Computed values

At the r²SCAN level, the Sc-Pt compound Sc2Pt in Pnma shows a plasma frequency along the a axis of 1.7 eV, a b-axis plasma energy of 2.5 eV and a Drude plasma energy ħω_p in the c direction of 2.2 eV.
At the PBEsol+DMFT at 600 K with U = 4 eV and a fixed double counting level, Ni3Pd7 in C2/m (u: 4.0, double counting: fixed, bands: pbesol, kelvin: 600) shows a magnetic-ion character at the poorer band edge in DMFT, set to 0 if gapless or if a wide band determines the gap of 0.00 %.
At the rev-vdW-DF2 level, BiCa2Cs2Sb in P4mm shows a conduction-band effective mass of 0.18 mₑ.
At the r2SCAN+rVV10 level, lithium copper iodide (Li2CuI4) in P-42m shows an E_f of -0.77 eV atom⁻¹.